DFT results

Compound & Symmetry & Theory & Total spin moment [μB per formula unit] \\
\hline
Ru$_2$VSi$_2$ & C2/m & DFT-PBE & 0.00 \\